## P63mc CdS(11-20) on Pn-3m Ag2O(110)
r²SCAN+rVV10 with HSE06 band edges results
valence offset (film less substrate): -0.22 eV
conduction offset (film less substrate): 0.94 eV

## P63/mmc SrCuAs(0001) on C2/m In2Si2O7(010)
r²SCAN+rVV10 with HSE06 band edges results
valence offset (film less substrate): 2.63 eV
conduction offset (film less substrate): -1.63 eV